At the r2SCAN level, CsCoPdAs2 (I-4m2) shows a cell volume V of 243.6 Å³, a number of atoms in the cell of 10 and a volume per atom of 24.36 Å³.

At the PBEsol level, Pd3Nb2Se8 (Pbam) shows a cell volume V (26 atoms) of 573.9 Å³ and a volume per atom of 22.07 Å³.

According to r2SCAN, LiCo2FeO4 (I-42m) has a cell volume V of 177.8 Å³ and a number of atoms in the cell of 16.

At the r2SCAN+rVV10 level, GeMo2O6 (P42/mnm) shows a cell volume V (Z = 2) of 187.6 Å³ and a volume per atom of 10.42 Å³.

According to PBEsol, SnCd3Se4 (Pmmm) has a cell volume V of 185.9 Å³ and a number of formula units Z of 1.

At the r2SCAN+rVV10 level, Na2HgAuBr6 (P1) shows a cell volume V of 294.7 Å³ and a number of atoms in the cell of 10.

According to r2SCAN+rVV10, BeHfTe (Cmcm) has a cell volume V of 240.0 Å³ and a number of atoms in the cell of 12.

At the r2SCAN level, rock-salt tin telluride shows a cell volume V of 258.7 Å³ and a number of atoms in the cell of 8.

According to r2SCAN+D3(BJ), AuHS (Aem2) has a cell volume V (12 atoms) of 214.5 Å³.

At the PBEsol level, La4YSn3 (I4/mcm) shows a cell volume V (32 atoms) of 961.3 Å³.

At the r2SCAN+rVV10 level, β-ThNi2P2 shows a cell volume V (10 atoms) of 149.8 Å³.

At the PET-OMat-S (machine-learned potential) level, NaSbTe2 (P3m1) shows a cell volume V of 164.3 Å³ and a number of atoms in the cell of 4.